We ran DFT-PBEsol on Ir3Au [Cmmm] and found that its ρ(300 K) is 15.1 μΩ-cm. We ran DFT-r2SCAN on Y2NiAl4Ge2 [I4/mmm] and found that its volume-normalised absorption cross-section of a small spherical particle in water over 400–700 nm is 11 μm²/μm³ and its volume-normalised absorption cross-section of a small spherical particle in water over 700–1350 nm is 5.3 μm²/μm³. We ran DFT-r2SCAN on Ca2Pd17 [R-3m] and found that its hyperbolic bandwidth is 0.00 eV and its mean ε2 over 800–2500 nm (interband only, no Drude term) is 51. We ran DFT-r2SCAN on CdZnSeS [I212121] and found that its calculated density is 5.03 g/cc, its energy relative to the most stable decomposition products is 35 meV/atom and its atomisation energy per atom is 2.84 eV/atom. When SnGe3Pb8 [P3m1] is calculated with PET-MAD-S 1.6 (machine-learned potential), the bulk modulus B_0 is 39 GPa. We ran r2SCAN+rVV10 shifted to the HSE06 gap on Ag2MgCl6 [P21/c] and found that its n (λ = 589 nm, E at 16° to a) is 0.99, its refractive index along the b axis at 589 nm is 2.06 and its index of refraction at 589 nm for light polarized 42° from the c-axis is 2.26. We ran DFT-r2SCAN on Ca2MoN3 [P-1] and found that its mean onsite force constant of the calcium atoms is 105 N/m, its mean onsite force constant of the molybdenum atoms is 644 N/m and its mean onsite force constant of the nitrogen atoms is 220 N/m. When K2TeCl4 [I4/mmm] is calculated with r2SCAN+rVV10, the hull distance is 50 meV/atom, the atomisation energy per atom is 2.95 eV/atom, the calculated density is 2.76 g/cc and the formation energy per atom including spin-orbit coupling is -1.584 eV/atom. We ran DFT-r2SCAN on Ti4Al5 [I4/mmm] and found that its E_form is -0.39 eV/atom. We ran LAK on Ca8Ni3Pt [Pm] (-2.4% uniaxial strain along [001]) and found that its computed band gap is 0.00 eV. We ran DFT-r2SCAN on Zr6AgAs2 [P-62m] and found that its Re(ε) at 633 nm is 0.95 and its imaginary relative permittivity (2nk) at 633 nm is 24. When HfRuFeAl [F-43m] is calculated with DFT-HSE06, the lowest optical phonon frequency at Γ (imaginary shown as negative) is -236.8 1/cm. We ran PBE0 on the N_{O}–Be_{Ga} center in monoclinic Ga2O3 (remark: Be_Ga–N_O(+2) has rearranged away from the named sites; the host may rearrange around Be_Ga–N_O(+2); the host may rearrange around Be_Ga–N_O(+3)) and found that its trap level E_t − E_v (2+/3+) is 1.75 eV. When La2NCl2F [Ibam] is calculated with r2SCAN shifted to the HSE06 gap, the long-wavelength refractive index is 2.05, the ε_∞ is 4.20, the optical constant n at 589 nm is 2.10, the static electronic birefringence is 0.065, the birefringence at a wavelength of 589 nm is 0.075 and the reciprocal dispersive power is 28. We ran DFT-HSE06 on Bi4B6O15 [C2/c] and found that its computed E_g^dir is 4.66 eV, its computed band gap in the presence of spin-orbit coupling is 4.02 eV and its computed E_g^dir (with SOC) is 4.05 eV. When BC3N [P3m1] is calculated with DFT-r2SCAN, the E_form is -0.55 eV/atom. We ran DFT-PBEsol on ScPtGa [P-6m2] and found that its bulk modulus B_0 is 128 GPa. Experiment gives TaSi2 (CrSi2 type, P6222) a resistivity of 40.1 μΩ cm (single crystal, in the basal plane, 298 K) and a resistivity of 20.2 μΩ cm (single crystal, along c, 298 K). We ran DFT-PBEsol on TaSi2 [P4/nmm] and found that its phonon-limited basal-plane resistivity at 300 K is 18.04 μΩ-cm, its phonon contribution to the c-axis resistivity at 300 K is 29.18 μΩ-cm, its electron-phonon coupling strength λ is 0.318 and its conduction-electron mean free path at 300 K is 8.175 nm. When single-layer SnS2 in contact with NbS2 is calculated with r2SCAN+rVV10, the energy per unit area to separate the interface into unrelaxed slabs is 0.243 J/m^2, the vertical separation d_z at the interface is 3.31 Å, the WF of the contact is 6.29 eV and the vacuum level shift on adding the 2D layer is -0.139 eV. We ran r2SCAN+U+rVV10 on Cs2VCl4 [I4/mmm] and found that its valence-band hole effective mass within the ab plane is 19 mₑ. When Co5NiAl6 [Cmmm] is calculated with DFT-r2SCAN, the net spin moment is 0.01 Bohr magnetons per atom. When the V3Sn(100)/CsPbCl3(100) contact is calculated with r2SCAN+rVV10 with HSE06 band edges (remark: this method failed a lab check: a barrier's change between two metals on one substrate), the p-SBH is 0.37 eV. We ran r2SCAN+rVV10 on Ba2InSbTe5 [Pnma] (remark: without LO-TO splitting) and found that its highest-frequency Γ mode without LO–TO splitting is 189 1/cm. We ran r2SCAN+U+rVV10 on CsLiVCl6 [P312] and found that its hull distance is 61 meV/atom and its calculated density is 2.54 g/cc.